{"formula": "CaCu3V4O12", "sg": "R-3", "xc": "r2SCAN+U", "computed band gap [eV]": 0.0}
{"formula": "CuCoPdO4", "sg": "#74", "xc": "r2SCAN+U", "Vzz(Cu) [×10²¹ V/m²]": -0.60, "asymmetry parameter η of the Cu EFG tensor": 0.17, "magnitude of CQ(Cu) [MHz]": 3.21, "position of the highest-frequency peak in the copper NQR spectrum [MHz]": 1.61, "Vzz(Co) [×10²¹ V/m²]": 1.70, "asymmetry parameter η of the Co EFG tensor": 0.17}
{"formula": "YSiF7", "sg": "#4", "case": "300 K", "xc": "r²SCAN", "upper cut-off frequency enclosing 50% of the integrated spectral thermal conductivity κ(ω) [cm⁻¹]": 75, "upper cut-off frequency enclosing 90% of the integrated spectral thermal conductivity κ(ω) [cm⁻¹]": 235}
{"formula": "Pb4CGe3", "sg": "#115", "case": "under biaxial strain of +1.5% in the (001) plane", "xc": "HSE", "lowest zone-center optical phonon frequency (negative if imaginary) [cm⁻¹]": 30.27}